DFT results

1. AuAg4CuSn4 [#6]: PBEsol a-axis lattice constant 5.921 angstrom, unit-cell parameter b 4.622 angstrom, c-axis length 7.598 angstrom, calculated density 9.375 g/cc, mean nearest-neighbor separation 2.764 angstrom, lattice angle β of the conventional cell 96.38 °
2. Lu4AsTe3 [#65], under an applied pressure of 1 GPa: r2SCAN a-axis lattice constant 8.468 angstrom, unit-cell parameter b 11.88 angstrom, c-axis length 4.155 angstrom, calculated density 9.196 g/cc, mean nearest-neighbor separation 2.862 angstrom, smallest first-neighbour distance of tellurium 2.975 angstrom
3. Pd2CuSn [#123], under an applied pressure of 4 GPa: r2SCAN a-axis lattice constant 3.977 angstrom, c-axis length 3.790 angstrom, calculated density 10.95 g/cc, mean nearest-neighbor separation 2.747 angstrom, shortest distance between palladium and a neighbouring atom 2.747 angstrom; vs lab value: Pd2CuSn (cabriite, Pmmm) at ambient pressure: density 11.1 g/cm³ (directly measured, natural mineral)
4. tetragonal AgGaS2: r2SCAN+D3 a-axis lattice constant 5.731 angstrom, c-axis length 10.308 angstrom; vs lab value: a = 5.75 Å (chalcopyrite, 300 K)
5. AgCu4Al3 [#156], Au_Cu (next to 6 Al and 6 Cu), 6.25% Au-doped: r2SCAN a-axis lattice constant 2.756 angstrom, c-axis length 16.98 angstrom, mean distance between the dopant and its 12 nearest neighbours 2.712 angstrom, volume change per atom 1.479 %
6. MoSe2 [#12], under an applied pressure of 1.5 GPa: r2SCAN+rVV10 a-axis lattice constant 13.54 angstrom, unit-cell parameter b 3.288 angstrom, c-axis length 5.922 angstrom, calculated density 6.936 g/cc, mean nearest-neighbor separation 2.530 angstrom, smallest first-neighbour distance of selenium 2.497 angstrom; vs lab value: MoSe2 (P63/mmc) at ambient pressure: density 6.9 g/cm³
7. Bi4S3Se3 [#26]: PBEsol a-axis lattice constant 4.043 angstrom, unit-cell parameter b 11.18 angstrom, c-axis length 11.38 angstrom, calculated density 7.545 g/cc, mean nearest-neighbor separation 2.740 angstrom, minimum nearest-neighbour distance 2.706 angstrom
8. lead hexaferrite (PbFe12O19): HSE06+D3 (remark: D3 may have made this false) a-axis lattice constant 5.857 angstrom, c-axis length 22.897 angstrom; vs lab value: a = 5.9, c = 23.09 Å (magnetoplumbite, 298 K)